When cubic IrBiRa₂O₆ (No. 225) is calculated with r2SCAN, the mean Bader atomic volume of radium is 25.7 Å³, the mean Bader atomic volume of bismuth is 15.9 Å³, the mean Bader atomic volume of iridium is 11.3 Å³ and the mean Bader atomic volume of oxygen is 13.2 Å³.
We ran PBEsol on NbRuSi (P-62m) and found that its heat of formation is -0.7 eV/atom.
When an oxygen vacancy defect in orthorhombic Bi₂TeO₆ (No. 64) (position 8e, fractional coordinates 0.25, 0.25, 0.25, with the crystal's decomposition phases as atomic reservoirs) is calculated with r²SCAN with HSE06 band edges (remark: By its imaginary polar vibration the perfect crystal would distort at 0 K, and these numbers are for the undistorted form), the ΔE_f(q = +2) with the Fermi energy at the VBM is -2.32 eV.
When tetragonal Pd₂SrSi₂ (No. 139) is calculated with r2SCAN, the real permittivity ε′ at 633 nm is -8.8 and the absorptive part ε_2 of the complex permittivity for 633 nm light is 8.8.
When monoclinic PtSr₂Br₈ (No. 12) is calculated with r²SCAN+rVV10, the effective mass of electrons along the crystallographic b axis is 0.56 m_0 and the m_e* along c is 0.58 m_0.
When monoclinic CuNa₂F₄ (No. 14) (double counting: following, bands: r2scan, kelvin: 600) is calculated with r²SCAN+DMFT at 600 K with no U on the anions, paramagnetic, the largest long-lived local moment of the paramagnet along a single axis from dynamical mean-field theory is 0.86 μ_B and the largest equal-time local moment ⟨m_z²⟩^(1/2) from dynamical mean-field theory (DMFT) is 0.93 μ_B.
When tetragonal ZnRhIrTa (No. 119) (uniaxial strain ∥ [001]: +1.5%, transverse dimensions constant) is calculated with HSE06, the calculated energy band gap is 0.0 eV.
We ran r²SCAN with spin–orbit coupling on monoclinic ScCsGeS₃ (No. 11) and found that its valence-band spin splitting is 0.00 meV, its spin-splitting coefficient α_VB is 0.00 eV Å, its SOC-induced conduction-band spin splitting is 0.00 meV and its coefficient α of the linear-in-k spin splitting in the conduction band is 0.00 eV Å.